Simulation summary

Ra2AlCmO5 (P21/m, monoclinic)
functional: HSE06
theoretical VBM–CBM gap: 3.85 eV

InO3Ta (C2/m, monoclinic)
functional: r²SCAN
mean Bader basin volume V_Bader of In: 31.3 Å³
mean Bader basin volume V_Bader of Ta: 9.3 Å³
mean Bader basin volume V_Bader of O: 14.8 Å³

BiMo2S2 (P21/m, monoclinic)
functional: r²SCAN
density of states at the Fermi level: 0.39 per eV per atom

BaIn8Mg4 (I4/mmm, tetragonal)
functional: r²SCAN
partial DOS of Ba 5d states at EF per eV and Ba atom: 0.43
partial DOS of In 5s states at EF per eV and In atom: 0.13
partial DOS of In 5p states at EF per eV and In atom: 0.35

RbRhTe2 (P-3m1, trigonal)
functional: PBEsol
softest optical mode frequency at q = 0 (negative if unstable): 61.78 cm-1
average κL at 300 K: 3.623 W m⁻¹ K⁻¹
basal-plane (⊥ c) lattice thermal conductivity at T = 300 K: 4.708 W m⁻¹ K⁻¹
c-axis lattice thermal conductivity at 300 K: 1.454 W m⁻¹ K⁻¹
average lattice thermal conductivity of the isotopically pure crystal at 300 K: 3.666 W m⁻¹ K⁻¹

ordered PtAl0.5Ga0.5 (P4/mmm, tetragonal)
functional: PET-OMat-S (machine-learned potential)
remark: doubtful: the cell and its end members may not have kept one structure
alloy formation enthalpy from the Pm-3m parent compounds PtAl and PtGa: 12.51 meV/atom

Au7Bi2Ga2Mg (C2/m, monoclinic)
functional: r²SCAN
400–700 nm absorption cross section per volume of a sphere in water in the small-particle limit: 14 μm²/μm³
700–1350 nm absorption cross section per volume of a sphere in water in the small-particle limit: 2.0 μm²/μm³

AgIn5Se8 (P-42m, tetragonal)
functional: r2SCAN+rVV10
ΔE_hull: 6 meV/atom
energy of cohesion: 3.34 eV/atom
density ρ: 5.52 g/cc

amorphous Fe51Co36Nb13
functional: r²SCAN
remark: a learned potential made the glass
density ρ: 8.274 g/cc
mean coordination: 12.735
mean bond length: 2.617 Å
per-atom formation energy: 0.083 eV/atom

cubic Na3PSe4 (I-43m, cubic)
functional: HSE06
high-frequency dielectric constant ε∞: 4.61
index of refraction (n): 2.15
birefringence magnitude: 0.000
below-bandgap Fresnel reflectance: 0.133
electronic polarizability volume: 25.4 Å³ per formula unit

Al3Ti2W (Amm2, orthorhombic), uniaxial strain ∥ [001]: +2.4%, transverse dimensions constant
functional: r²SCAN
mean density of states in a window of roughly ±0.2 eV centred on EF: 0.649 states/eV per atom
total energy per atom referenced to zero strain: 5.415 meV/atom
uniaxial normal stress (compression negative): 4.893 GPa

ordered MgTe0.5Se0.5 (Cm, monoclinic)
functional: r2SCAN+rVV10
Mg–Se nearest-neighbor distance: 2.57 Å
Mg–Te nearest-neighbor distance: 2.76 Å

CuIn (P4/mmm, tetragonal)
functional: PBEsol+SOC
mean density of states in a window of roughly ±0.4 eV centred on EF: 0.341 states/eV per atom

α-Al2O3, vacancy-Ca pair (V_Al–Ca_Al)
functional: HSE06
remark: Ca_Al–v_Al(0) can rearrange into a lower defect; Ca_Al–v_Al can rearrange into a lower defect; the host may rearrange around v_Al(+1); v_Al can rearrange into a lower defect
pairing energy (energy released on pairing) for (Ca_Al–V_Al)^× from Ca_Al′ + V_Al^•: 1.53 eV

B2LaPt6 (P6/mmm, hexagonal)
functional: r²SCAN
rigidity modulus: 48.4 GPa
Young's modulus E: 133 GPa

half-Heusler NiSbY
functional: revPBE+D3
formation energy from the elements: -0.95 eV/atom